DFT results

formula & space group & method & result \\
\hline
Cs$_5$S$_3$ & I4/m & r²SCAN+rVV10 & Cs 5p electron count per atom (filled states) 5.9; mean energy of the filled cesium 5p states measured from the valence band edge -8.62 eV; S 3p electron count per atom (filled states) 5.2; mean energy of the filled sulfur 3p states measured from the valence band edge -0.81 eV \\
AcCsO$_7$Ta$_2$ & P4/mmm & r2SCAN meta-GGA & Cs 5p electron count per atom (filled states) 6.0; mean energy of the filled cesium 5p states measured from the valence band edge -6.21 eV; Ac 6d electron count per atom (filled states) 1.0; mean energy of the filled actinium 6d states measured from the valence band edge -2.65 eV; Ac 5f electron count per atom (filled states) 0.4; mean energy of the filled actinium 5f states measured from the valence band edge -2.20 eV \\
Ga$_4$La$_2$Pd$_3$Zn & P$\bar{4}$m2 & r2SCAN meta-GGA & Zn 3d electron count per atom (filled states) 9.9; occupied Zn 3d band center relative to the Fermi level -7.40 eV; Ga 4s electron count per atom (filled states) 1.2; occupied Ga 4s band center relative to the Fermi level -6.43 eV; Ga 4p electron count per atom (filled states) 2.2; occupied Ga 4p band center relative to the Fermi level -2.49 eV \\
Ge$_2$O$_5$Sr & Cmce & r2SCAN meta-GGA & Ge 4s electron count per atom (filled states) 0.6; mean energy of the filled germanium 4s states measured from the valence band edge -7.81 eV; Ge 4p electron count per atom (filled states) 1.0; mean energy of the filled germanium 4p states measured from the valence band edge -4.71 eV; O 2p electron count per atom (filled states) 5.1; mean energy of the filled oxygen 2p states measured from the valence band edge -2.74 eV \\